First-principles data

[r2SCAN+rVV10] KCuTe [P63/mmc]: conventional cell volume (6 atoms) = 167.6 Å³
[r2SCAN+rVV10] Sr2P2S6 [P2_1/c, monoclinic]: unit cell volume = 472.4 Å³, number of formula units Z = 2
[DFT (PBEsol)] VWN2 [P-62m]: cell volume (Z = 3) = 111.1 Å³
[DFT (PBE)] ZrPtNiSi2 [I-4m2]: unit cell volume (10 atoms) = 150.7 Å³
[DFT (PBE)] Al2PAs [R3m]: volume of the conventional unit cell (hexagonal axes) = 265.9 Å³, number of formula units Z = 3
[DFT (PBE)] nickel [Fm-3m, cubic]: unit cell volume (4 atoms) = 43.54 Å³, volume per atom = 10.89 Å³
[DFT (PBE)] diamond cubic Si [Fd-3m]: unit cell volume = 163.4 Å³, number of atoms in the cell = 8
[r2SCAN+rVV10] YTl9Te6 [I4/m, tetragonal]: unit cell volume (32 atoms) = 1036 Å³
[r2SCAN meta-GGA] GaInPSb [Pmm2, orthorhombic]: volume of the unit cell (4 atoms) = 108.7 Å³
[MACE-MPA-0 (machine-learned potential)] Zr7Mg [Immm, orthorhombic]: conventional cell volume = 373.5 Å³, number of atoms in the cell = 16
[optB88-vdW] L21 AlMnCu2: unit-cell volume = 207.8 Å³, number of formula units Z = 4
[DFT (PBEsol)] Al5MoTi2 [Pmmm, orthorhombic]: volume of the unit cell = 122.7 Å³, number of formula units Z = 1, volume per atom = 15.34 Å³
[r2SCAN meta-GGA] Pt5La6 [C2/m, monoclinic]: cell volume (Z = 2) = 649.4 Å³
[MACE-MPA-0 (machine-learned potential)] Ni3Fe4 [C2/m, monoclinic]: cell volume (Z = 2) = 162.3 Å³
[r2SCAN+rVV10] chalcopyrite lithium indium telluride: unit cell volume = 522.6 Å³, number of atoms in the cell = 16
[r2SCAN meta-GGA] Mo2Zr2Si [C2/m, monoclinic]: unit-cell volume (110 atoms) = 1956 Å³, volume per atom = 17.78 Å³